Computed values

At the r2SCAN+rVV10 level, CsDyGeBr6 (P312, no. 149) shows a hole eff. mass (ab plane) of 16 m₀ and a hole mass parallel to the c-axis of 43 m₀.

At the r2SCAN+rVV10 level, cubic BaZrO3(100) deposited on tetragonal Rb2HgO2(001) shows a work of separation W_sep of 1.73 J/m^2, a minimum interfacial distance of 2.26 Å and a potential step due to the interface dipole of 3.71 eV.

At the r2SCAN+rVV10 level, C10H7Br2NO2 (P-1, no. 2) shows a computed band-gap energy of 3.34 eV.

At the PBEsol+SOC level, tantalum diboride (I41/amd, no. 141) shows an electron-phonon coupling strength of 0.69, a relative contribution of the three lowest phonon branches to λ of 35 %, a SC transition temperature (Tc) of 7.4 K, a superconducting Tc from anisotropic theory of 7.6 K, a superconducting transition temperature from the McMillan formula of 8.7 K and a Tc (Allen-Dynes) of 9.1 K.

At the r2SCAN with HSE06 band edges level, Si on As's site in NaHf2(AsO4)3 (R-3c) (in the growth that favours it most) (remark: further charges may be stable) shows a formation energy (charge +1, Fermi level at VBM) of 2.44 eV, a formation energy (charge 0, Fermi level at VBM) of 1.62 eV and a formation energy (charge -1, Fermi level at VBM) of 3.40 eV.

At the r2SCAN+SOC level, Fr2Li2P2S6 (C2/m, no. 12) shows an Eg (r2SCAN+SOC) of 3.03 eV.

At the PET-OMAD-S+D3(BJ) (machine-learned potential) level, yttrium gold oxide (YAuO2) (P63/mmc, no. 194) (under uniaxial strain of +3% in the [11-20] direction, other dimensions fixed) shows an E_strain of 7.667 meV atom⁻¹ and a uniaxial stress (+ tensile, − compressive) of 5.003 GPa.

According to r2SCAN, a Sr atom occupying a La lattice site neighboring a N atom occupying an O lattice site in A-lanthanum(III) oxide (remark: N_O(+4) may not be converged) has an E_bind (N_O^•••• + Sr_La′ -> (N_O-Sr_La)^•••, isolated defects minus complex) of 0.88 eV.

According to r2SCAN, Sc6C2Bi3 (I4/mmm, no. 139) has a K0 of 76 GPa.

According to r2SCAN with HSE06 band edges, an interstitial Co atom in zirconium oxide (P42/nmc, no. 137) (remark: further charges may be stable) has an emission bandwidth at 300 K for hole capture by a center of charge +1 of 0.60 eV.

At the r2SCAN level, Sc3Au2Hg3 (P-62m) shows a total magnetic moment per atom of 0.00 Bohr magnetons per atom.

At the r2SCAN level, radium americium tantalum oxide (Ra3AmTa2O9) (P-3m1, no. 164) shows a computed band-gap energy of 0.00 eV.

According to r2SCAN, Hf5Si3N (P63/mcm, no. 193) has a formation energy per atom of -1.11 eV/atom.

According to PBEsol, Y2SiCrO8 (I-4, no. 82) (using the Y2SiMoO8 cell parameters) has a computed direct band gap of 0.988 eV.

At the HSE06+D3(BJ) level, ordered In0.75Ga0.25S (R3m, no. 160) shows a lowest zone-centre optic mode frequency (negative when imaginary) of 25.15 cm^-1.

At the r2SCAN level, Ca2PdAuP2 (P-6m2) shows a DOS at EF with SOC of 0.18 per eV per atom.